First-principles data

Ba3 P4 Sn2 (P2₁/c, No. 14), Si_P defect, site 4e at 0.47 0.07 0.28
functional: r²SCAN+rVV10 with HSE06 band edges
remark: further charges may be stable
zero-phonon line energy E_ZPL for capture of an electron by the defect with charge 0: 0.74 eV
Franck–Condon shift for electron capture at charge 0: 0.15 eV
average phonon energy ⟨ħω⟩ for electron trapping at a defect of charge 0: 25 meV
lower bound on the Huang–Rhys factor S for electron capture in charge state 0: 6.1
classical CC-diagram barrier to nonradiative electron trapping by a defect of charge 0: 0.55 eV
emission peak energy for radiative electron capture in charge state 0: 0.58 eV